{"compound": "NaCl-type CaSe", "method": "DFT-PBEsol", "calculated minimum vertical band gap [eV]": 2.842, "measured": "smallest direct gap 4.9 eV (NaCl structure, 2 K, at X)"}